First-principles data

rev-vdW-DF2 gives BAs in P-6m2 a cell volume V of 73.41 Å³ and a number of atoms in the cell of 4.
DFT (r2SCAN) gives cerium osmium boride (CeOsB$_{2}$) in Pnma a cell volume V of 205.6 Å³ and a number of atoms in the cell of 16.
HSEsol predicts that Ni6Zn2C in Fm-3m has a cell volume V (36 atoms) of 367.6 Å³ and a volume per atom of 10.21 Å³.
SevenNet-0+D3(BJ) (machine-learned potential) predicts that GeSiO4 in Imm2 has a cell volume V (24 atoms) of 449.8 Å³.
DFT (r2SCAN) predicts that Fe$_{8}$Ni intermetallic in P6$_{3}$/mmc has a cell volume V of 427.0 Å³, a number of formula units Z of 4 and a volume per atom of 11.86 Å³.
r2SCAN+D4 predicts that BiCuTe in P3m1 has a cell volume V (3 atoms) of 72.78 Å³.
DFT (r2SCAN) gives actinium beryllium tin oxide (Ac$_{2}$BeSnO$_{6}$) in R$\bar{3}$ a cell volume V (hexagonal axes, 30 atoms) of 369.6 Å³.
PET-OMat-S (machine-learned potential) predicts that strontium cobalt oxide (SrCoO$_{2}$) in P3$_{1}$21 has a cell volume V of 188.7 Å³, a number of atoms in the cell of 12 and a volume per atom of 15.73 Å³.